At the PBEsol level, Ag3Cu (P4/nmm) shows a cell volume (8 atoms) of 122.6 Å³.
According to OFR2, RuSn2 (I4/mcm) has a cell volume (12 atoms) of 231.7 Å³.
At the CHGNet 0.3.0 (machine-learned potential) level, m-zirconia shows a cell volume (Z = 4) of 147.0 Å³.
At the HSE06 level, monoclinic CdSnBiSb (#8) shows a cell volume of 294.0 Å³ and a number of atoms in the cell of 8.
At the PBEsol level, orthorhombic Cd4SSe3 (#38) shows a cell volume of 438.5 Å³ and a number of atoms in the cell of 16.
At the r²SCAN+rVV10 level, HgThTe (P4/nmm) shows a cell volume (Z = 2) of 170.6 Å³.
At the SevenNet-0 (machine-learned potential) level, Sc4PdZnGa2 (R-3m) shows a cell volume (hexagonal axes) of 452.2 Å³ and a number of atoms in the cell of 24.
According to LAK, W7Ir (Pm-3) has a cell volume (8 atoms) of 130.4 Å³.
At the r2SCAN level, monoclinic Li2Nb3O3 (#10) shows a cell volume (32 atoms) of 357.4 Å³.
At the r2SCAN level, triclinic Cd5STe2Se2 (#1) shows a cell volume of 304.7 Å³ and a number of formula units Z of 1.
At the PBEsol level, tetragonal BaLa2YRu (#123) shows a cell volume of 172.3 Å³ and a number of atoms in the cell of 5.
At the vdW-DF2 level, rhombohedral BaCu2Al (#166) shows a cell volume (hexagonal axes, 12 atoms) of 298.8 Å³.
According to r²SCAN+rVV10, KCdP (P4/nmm) has a cell volume of 151.7 Å³ and a number of atoms in the cell of 6.
At the PET-OMat-S (machine-learned potential) level, trigonal PdAgCuIn (#156) shows a cell volume of 69.00 Å³ and a number of formula units Z of 1.
At the r²SCAN+U+rVV10 level, trigonal CsMnSbCl6 (#149) shows a cell volume (9 atoms) of 301.9 Å³.
At the r2SCAN level, monoclinic LaCuSnS3 (#11) shows a cell volume (Z = 2) of 270.7 Å³.
According to vdW-DF-C09, CdS (Cmcm) has a cell volume (8 atoms) of 167.7 Å³.
At the r2SCAN level, tetragonal Mn2Ni3Sb4 (#84) shows a cell volume (Z = 2) of 351.2 Å³.
At the rVV10 level, TaPt3Se8 (C2/m) shows a cell volume (Z = 2) of 547.3 Å³.
At the r²SCANh level, rock-salt AgCl (Fm-3m) shows a cell volume of 171.2 Å³, a number of atoms in the cell of 8 and a volume per atom of 21.40 Å³.
According to PBEsol, VTaNbC3 (P4mm) has a cell volume of 124.1 Å³ and a number of formula units Z of 2.
According to HISS, L12 TiPd3 has a cell volume (4 atoms) of 58.37 Å³.
According to r²SCAN+rVV10, hexagonal LiPtH (#187) has a cell volume (3 atoms) of 32.97 Å³.
According to r2SCAN, tetragonal Sr2CaF6 (#139) has a cell volume of 274.5 Å³, a number of formula units Z of 2 and a volume per atom of 15.25 Å³.